{"formula": "BiGeSe", "sg": "C2/m", "xc": "r²SCAN+D3(BJ)", "average distance from the Bi site to its 3 nearest neighbors [angstrom]": 2.849}